First-principles data

With r2SCAN, we obtain for Cu1 In1 S1 Se2 Ti1 (space group Cmcm) a V_zz(Se) of 4.96 ×10²¹ V/m², a Se-site field-gradient asymmetry parameter of 0.25, a V_zz(S) of -0.60 ×10²¹ V/m², a S-site field-gradient asymmetry parameter of 0.20, a modulus of the sulfur nuclear quadrupole coupling e²Qq/h of 1.00 MHz and a highest S NQR frequency of 0.504 MHz.
With r2SCAN, we obtain for C3 S3 Ti4 W2 (space group C2/c) a V_zz(W) of 9.21 ×10²¹ V/m² and a W-site field-gradient asymmetry parameter of 0.04.